## CaGa₂As₂ (P6₃/mmc), at T = 600 K
r²SCAN results
frequency at 50% cumulative lattice thermal conductivity: 67 cm⁻¹
frequency at 90% cumulative lattice thermal conductivity: 142 cm⁻¹

## Cs2ReO2Cl4 (I4/mmm)
HSE06 results
calculated band gap: 2.46 eV

## CaIrIn₄ (Pmma)
r²SCAN results
density of states at the Fermi level with spin-orbit coupling: 0.22 per eV per atom

## Cs₂AsOF₅ (I4mm)
PBEsol results
electron effective mass: 0.86 mₑ

## IrSbSe (Pca2₁), free holes
r²SCAN + spin-orbit coupling results
remark: The undoped crystal's own electrons and holes change the coefficient by 10 μV/K or more up to 10¹⁸ per cm³ at 900 K, and the second set's often at heavier doping and lower temperature too. Those values hang on the gap, and on giving electrons and holes the same relaxation time. r2SCAN usually makes a gap too narrow. HSE06 gives these bands a gap of 1.55 eV
Seebeck coefficient at 300 K and a carrier concentration of 1e+18 cm⁻³: 619 μV K⁻¹
Seebeck coefficient at 300 K and a carrier concentration of 1e+19 cm⁻³: 422 μV K⁻¹
Seebeck coefficient at 300 K and a carrier concentration of 1e+20 cm⁻³: 237 μV K⁻¹
Seebeck coefficient at 300 K and a carrier concentration of 1e+21 cm⁻³: 88 μV K⁻¹

## SrAlSiN₃ (P2₁), free holes
HSE06 + spin-orbit coupling results
Seebeck coefficient at 600 K and a carrier concentration of 1e+18 cm⁻³: 613 μV K⁻¹
Seebeck coefficient at 600 K and a carrier concentration of 1e+19 cm⁻³: 416 μV K⁻¹
Seebeck coefficient at 600 K and a carrier concentration of 1e+20 cm⁻³: 225 μV K⁻¹
Seebeck coefficient at 600 K and a carrier concentration of 1e+21 cm⁻³: 84 μV K⁻¹

## Ni3In2Sn (P6/mmm)
SCAN+rVV10 results
calculated band gap: 0.00 eV

## Sc₂Te₂S (C2/c)
LDA results
mean density of states in a window of roughly ±0.4 eV centred on EF: 0.132 states/eV per atom

## Fr₆PoO₆ (R-3)
r²SCAN+rVV10 results
closest Po–O contact distance: 2.09 Å
closest Fr–O contact distance: 2.87 Å

## Zr4IrCu (I422)
r²SCAN results
density of states at the Fermi level with spin-orbit coupling: 1.04 per eV per atom
E_coh with spin-orbit coupling: 5.87 eV/atom

## SrMgH₄ (Cmc2₁)
r²SCAN results
static dielectric constant: 12.2

## MgAl₂TeS₆ (C2/c)
r²SCAN shifted to the HSE06 gap results
refractive index n (λ → ∞): 2.66
clamped-ion dielectric permittivity ε(∞): 7.07
index of refraction n for 589 nm light: 2.96
zero-frequency electronic birefringence Δn(0): 0.172
refractive-index anisotropy at 589 nm: 0.229
E_onset (direct absorption, α = 1/μm): 2.48 eV

## TiPtAl (P6₃/mmc)
r²SCAN results
volume per atom: 15.3 Å^3/atom

## LaYO₂Se (P2₁/m)
r²SCAN results
elastic constant C44: 57.5 GPa
elastic constant C55: 38.9 GPa
elastic constant C66: 13.7 GPa
elastic constant C15: 3.8 GPa
elastic constant C25: 7.5 GPa
elastic constant C35: -7.5 GPa

## Zr₃TiS₈ (R-3m)
r²SCAN + spin-orbit coupling results
remark: The undoped crystal's own electrons and holes change the coefficient by 10 μV/K or more up to 10¹⁸ per cm³ at 600 K and up to 10¹⁹ at 900 K, and the second set's often at heavier doping and lower temperature too. Those values hang on the gap, and on giving electrons and holes the same relaxation time. r2SCAN usually makes a gap too narrow. HSE06 gives these bands a gap of 1.28 eV
undoped Seebeck coefficient at 600 K in the density-of-states scattering model: -311 μV K⁻¹
undoped Seebeck coefficient at 900 K in the density-of-states scattering model: -86 μV K⁻¹

## Zr3TiAu4 (P4mm)
r²SCAN results
ωp: 3.85 eV
√⟨v_F²⟩: 4.53 ×10⁵ m/s
bulk resistivity × electron mean free path: 16.2 ×10⁻¹⁶ Ω m²
lowest Drude plasma frequency: 3.25 eV
maximum Drude plasma frequency: 4.11 eV
electrical resistivity times electron mean free path (ρ·λ) for transport along the best axis: 14.4 ×10⁻¹⁶ Ω m²

## Li5CuO4, (100) film, about 10 Å thick (on the ordered crystal's own axes), with K for the outermost Li
HISS results
calculated band gap: 1.42 eV

## Ba5Ga4Se10 (Fmm2)
HSE06 results
calculated band gap: 2.86 eV

## LuWO₄ (P2/c), at 20 GPa
PET-OMAD-S (machine-learned potential) results
softest optical mode frequency at q = 0 (negative if unstable): -114.8 cm⁻¹

## Mg₄CuAg₃ (P4/mmm)
r²SCAN results
occupation n_3d per Cu atom: 9.9
band center ε_3d − EF of occupied Cu states: -3.08 eV
occupation n_4d per Ag atom: 9.9
band center ε_4d − EF of occupied Ag states: -5.42 eV

## WIr (P4/mmm)
PBEsol results
ρph(300 K) in the ab plane: 6.979 μΩ cm
phonon contribution to the c-axis resistivity at 300 K: 7.800 μΩ cm
electron-phonon coupling constant λ: 0.344
electron MFP at 300 K: 12.79 nm

## BAl3P3As (Pmm2)
PBEsol results
formation energy per atom: -0.30 eV/atom

## chalcopyrite AgAlS2 (I-42d)
r²SCAN + spin-orbit coupling results
band gap Eg including spin-orbit coupling (r2SCAN): 2.49 eV
expt.: band gap 3.13 eV (chalcopyrite)

## Ta₂VB₂(310) surface (P4/mbm)
r²SCAN results
WF: 4.36 eV

## Hf₇TiO₁₆ (P-4m2)
r²SCAN results
remark: without LO-TO splitting
ω_max(Γ): 757 cm⁻¹

## Li₄SrCu₃F₁₂ (Im-3)
r²SCAN+U results
local magnetic moment on Cu: 0.79 μ_B
local magnetic moment on F: 0.05 μ_B

## Ba₅Bi₂OTe (P4/mmm)
r²SCAN+rVV10 results
shear modulus G: 20.0 GPa
E-modulus: 50.2 GPa
ν: 0.26
theoretical density: 5.93 g/cm³
bulk modulus under hydrostatic loading: 34.6 GPa
universal anisotropy index A^U: 0.30

## Mg₃Ag₇Ga₂ (I4/mmm)
r²SCAN results
mean Bader charge on magnesium atoms: 1.58 e
mean Bader charge on silver atoms: -0.61 e
mean Bader charge on gallium atoms: -0.24 e

## C4H4AlI3N2 (P-1)
rVV10 results
volume per atom: 19.1 Å^3/atom

## CsBeF₃ (Pnma)
r²SCAN results
slope of Eg versus pressure: 259 meV/GPa
calculated volume deformation potential of the band gap aV: -4.71 eV
calculated direct-gap volume deformation potential aV: -5.36 eV
bulk modulus under hydrostatic loading: 18.2 GPa

## In₅Al₂P₄As₃ (R3m), +0.8% equibiaxial strain in (0001)
r²SCAN results
softest optical mode frequency at q = 0 (negative if unstable): 30.67 cm⁻¹

## TiCuAl6 (P4/mmm)
HSE06 results
softest optical mode frequency at q = 0 (negative if unstable): 55.36 cm⁻¹